DFT results

| Crystal | Space group | Case | Functional | Remark | Result |
|---|---|---|---|---|---|
| α-quartz SiO2 | P3221 | Mg on Si's site next to interstitial F | r2SCAN meta-GGA | Mg_Si–F_i can rearrange into a lower defect; F_i can rearrange into a lower defect | binding energy (positive if they attract) (Mg_Si(-1) + F_i(-1) → Mg_Si–F_i(-2)) 0.11 eV |
| theta-alumina | - | complex formed by Ga at the Al position and an O vacancy defect | HSE06 hybrid DFT | - | binding energy (positive if they attract) (Ga_Al(0) + v_O(0) → Ga_Al–v_O(0)) 1.28 eV; binding energy (positive if they attract) (Ga_Al(0) + v_O(-1) → Ga_Al–v_O(-1)) 1.47 eV; binding energy (positive if they attract) (Ga_Al(0) + v_O(-1) + e⁻ → Ga_Al–v_O(-2)) 1.64 eV |
| 4H-silicon carbide | - | complex formed by Be at the Si position and Sc at the Si position | HSE06 hybrid DFT | Be_Si–Sc_Si can rearrange into a lower defect | binding energy (positive if they attract) (Fermi level at mid-gap) -0.33 eV; binding energy (positive if they attract) (Fermi level at the conduction band's bottom) -0.81 eV; binding energy (positive if they attract) (between neutral defects) 1.00 eV |
| monoclinic hafnium oxide | P21/c | complex formed by W at the Hf position and H in an interstitial position | r2SCAN meta-GGA | - | binding energy (positive if they attract) (W_Hf(+2) + H_i(+1) → W_Hf–H_i(+3)) -0.28 eV; binding energy (positive if they attract) (W_Hf(+1) + H_i(+1) → W_Hf–H_i(+2)) -0.10 eV; binding energy (positive if they attract) (W_Hf(0) + H_i(+1) → W_Hf–H_i(+1)) 0.22 eV; binding energy (positive if they attract) (W_Hf(+1) + H_i(-1) → W_Hf–H_i(0)) 1.26 eV; binding energy (positive if they attract) (W_Hf(0) + H_i(-1) → W_Hf–H_i(-1)) 0.10 eV |
| germanium (Ge) | - | complex formed by As on a lattice site and Si on a lattice site | HSE06 hybrid DFT | - | binding energy (positive if they attract) (Fermi level at the valence band's top) -0.01 eV; binding energy (positive if they attract) (Fermi level at mid-gap) -0.01 eV; binding energy (positive if they attract) (Fermi level at the conduction band's bottom) -0.01 eV; binding energy (positive if they attract) (between neutral defects) -0.01 eV |